{"formula": "Mg2SiO4", "sg": "I-42d", "xc": "HISS", "theoretical widest gap near the Fermi level [eV]": 7.303, "theoretical gap between filled and empty levels [eV]": 7.303, "measured": "Mg2SiO4 (forsterite, Pnma): optical gap = 7.5 eV (single crystal, onset of absorption, possibly excitonic, band gap may be higher, optical transmission)"}